First-principles data

Crystal & Space group & Method & Result \\
\hline
yttrium(III) bromide & #148 & r2SCAN+rVV10 & average on-site force constant of Y 144 N/m; average on-site force constant of Br 64 N/m \\
HfBa$_2$Se$_2$S$_2$ & #139 & r2SCAN+rVV10 & average on-site force constant of Ba 54 N/m; average on-site force constant of Hf 185 N/m; average on-site force constant of Se 72 N/m; average on-site force constant of S 128 N/m \\
Ge3P4 & P-43m & r²SCAN & average on-site force constant of Ge 198 N/m; average on-site force constant of P 161 N/m \\
Co5Ge & Cmmm & r²SCAN & average on-site force constant of Co 146 N/m; average on-site force constant of Ge 139 N/m \\
CdK$_2$P$_2$O$_7$ & #15 & r²SCAN & average on-site force constant of K 45 N/m; average on-site force constant of Cd 135 N/m; average on-site force constant of P 1010 N/m; average on-site force constant of O 339 N/m \\
alpha-PbO2-type germanium oxide & - & r²SCAN & average on-site force constant of Ge 428 N/m; average on-site force constant of O 303 N/m \\
AlMnSi & #62 & r²SCAN & average on-site force constant of Mn 278 N/m; average on-site force constant of Al 212 N/m; average on-site force constant of Si 189 N/m \\
dysprosium orthoniobate & #15 & r²SCAN & average on-site force constant of Dy 219 N/m; average on-site force constant of Nb 600 N/m; average on-site force constant of O 224 N/m \\